{"formula": "KCu4Sb2", "sg": "R-3m", "xc": "r²SCAN", "volume [Å³/atom]": 20.6}
{"formula": "mercuric tungstate(001) slab", "sg": "C2/c", "case": "top layer half a layer of Hg, then 2 O, from the bulk band edges", "xc": "r²SCAN", "surface electron affinity [eV]": 4.66}
{"formula": "TaZr2Mn", "sg": "Immm", "case": "lattice fixed to that of TaNb2Mn", "xc": "LDA", "density of states within about 0.2 eV of the Fermi level [states/eV per atom]": 0.949, "mean Fermi velocity [10⁵ m/s]": 3.733}
{"formula": "Ti4Nb5In2", "sg": "C2/m", "xc": "r²SCAN", "formation energy [eV/atom]": -0.07}
{"formula": "TiSi2 (010) (Cmcm)/FePt (100) stack", "xc": "r2SCAN+rVV10", "work of separation [J/m²]": 5.02, "shortest distance across [Å]": 2.34, "contact potential [eV]": -1.11}
{"formula": "MoSTe on SbI3", "xc": "r2SCAN+rVV10 with HSE06 band edges", "remark": "this method failed a lab check: barrier for holes", "hole barrier from the lower sheet into the upper [eV]": -1.68}
{"formula": "(N2H6)Cl2", "sg": "Pa-3", "xc": "r2SCAN+rVV10 shifted to the HSE06 gap", "onset of direct absorption at 10 per μm [eV]": 7.38, "direct absorption at 589 nm [per μm]": 0.00, "efficiency of an ideal solar cell 0.5 μm thick by direct absorption [%]": 0.0}
{"formula": "HfTi2SSe5", "sg": "P3m1", "xc": "HSE06+D3(BJ)", "remark": "doubtful: it includes the strain energy of another functional's geometry", "formation energy [eV/atom]": -1.38}
{"formula": "Ga0.375Al0.625N/Ga0.875In0.125N heterojunction (substrate: Ga0.375Al0.625N(0001))", "xc": "HSE06+SOC", "electron barrier from the first layer into the second [eV]": -1.16, "calculated first layer's gap [eV]": 4.61, "calculated second layer's gap [eV]": 2.73}
{"formula": "Hf2CoIn", "sg": "C2/m", "xc": "r²SCAN", "volume [Å³/atom]": 19.3}
{"formula": "HHgCl3", "sg": "P-1", "xc": "r2SCAN+D4", "formation energy [eV/atom]": -0.73}
{"formula": "Ta2Co3Si", "sg": "P63/mmc", "xc": "r²SCAN", "field gradient Vzz (Ta) [×10²¹ V/m²]": -3.73, "field gradient's asymmetry (Ta)": 0.00, "quadrupole coupling size (Ta) [MHz]": 286, "highest NQR line (Ta) [MHz]": 61.2, "field gradient Vzz (Co) [×10²¹ V/m²]": -1.29, "field gradient's asymmetry (Co)": 0.86}